trigonal Li3Be2Ga2F13 in P3 by r2SCAN -> total spin moment per formula unit 0.00 μB
orthorhombic YPtIn2 in Cmcm by r2SCAN -> total spin moment per formula unit 0.00 μB